First-principles data

BaSr2CoO5 [I4/mcm, no. 140] was studied in r2SCAN+U, where its V_zz at the Ba nucleus equals -9.87 ×10²¹ V/m², its Ba-site field-gradient asymmetry parameter equals 0.00, its Ba NQCC (absolute value) equals 56.3 MHz, its highest pure quadrupole resonance frequency of barium equals 28.2 MHz, its V_zz at the Sr nucleus equals -7.62 ×10²¹ V/m² and its Sr-site field-gradient asymmetry parameter equals 0.27. YScSb [I4/mmm, no. 139] was studied in r2SCAN+rVV10, where its V_zz at the Y nucleus equals -3.57 ×10²¹ V/m², its Y-site field-gradient asymmetry parameter equals 0.00, its V_zz at the Sc nucleus equals -2.28 ×10²¹ V/m², its Sc-site field-gradient asymmetry parameter equals 0.09, its Sc NQCC (absolute value) equals 12.1 MHz and its highest pure quadrupole resonance frequency of scandium equals 2.59 MHz.